{"compound": "HfP2O6F2", "space_group": "P-3m1", "system": "holes", "method": "r²SCAN+SOC", "thermoelectric power at 300 K and a carrier density of 1e+18 cm⁻³ [μV/K]": 653, "thermoelectric power at 300 K and a carrier density of 1e+19 cm⁻³ [μV/K]": 455, "thermoelectric power at 300 K and a carrier density of 1e+20 cm⁻³ [μV/K]": 258, "thermoelectric power at 300 K and a carrier density of 1e+21 cm⁻³ [μV/K]": 78}
{"compound": "HgMg2Se4Zn", "space_group": "I-42m", "system": "n-type carriers", "method": "r²SCAN+SOC", "thermoelectric power at 300 K and a carrier density of 1e+18 cm⁻³ [μV/K]": -259, "thermoelectric power at 300 K and a carrier density of 1e+19 cm⁻³ [μV/K]": -98, "thermoelectric power at 300 K and a carrier density of 1e+20 cm⁻³ [μV/K]": -27}